crystal; symmetry; method; result
Br3CsNb; #187; r2SCAN+rVV10; "unit cell volume 313.0 Å³; number of formula units Z 2"
CuLi3N2Sr; #109; r2SCAN; "volume of the conventional unit cell 378.0 Å³; number of atoms in the cell 28"
CoSnGe; F-43m; PBEsol; "cell volume V 202.6 Å³; number of atoms in the cell 12"
PbSiBi2; R3m; PBE+D3(BJ); "cell volume (hexagonal axes) 351.4 Å³; number of atoms in the cell 12"
Ag3Cu3Sn2; #6; PBEsol; volume of the conventional unit cell (8 atoms) 128.6 Å³
K2O7Se2; #15; r2SCAN+rVV10; cell volume V (44 atoms) 699.6 Å³
Ca2CdPb; #225; PBE; "unit cell volume (16 atoms) 472.2 Å³; volume per atom 29.51 Å³"
β-Sn; I41/amd; r2SCAN; "unit cell volume 110.1 Å³; number of atoms in the cell 4; volume per atom 27.52 Å³"
Fe3Li2Na3O15Ti2Zr2; #143; r2SCAN; cell volume (Z = 1) 304.6 Å³
Sc2In3N5; R3m; PBEsol; "conventional cell volume (hexagonal axes) 447.7 Å³; number of atoms in the cell 30"
BiO24Sr8Zr7; #2; r2SCAN0; unit cell volume (40 atoms) 554.4 Å³
BiF6Li; #148; r2SCAN; volume of the unit cell (hexagonal axes, 24 atoms) 319.5 Å³
Ca2Cs3H7; #139; PBE; "cell volume 531.1 Å³; number of atoms in the cell 24"
TiRuIrAl; F-43m; SCAN; conventional cell volume (Z = 4) 219.5 Å³
AuNiSc2V2; #123; PBEsol; "cell volume 94.87 Å³; number of atoms in the cell 6"
BCGaRh2Y; #42; OFR2; "unit cell volume 345.0 Å³; number of atoms in the cell 24"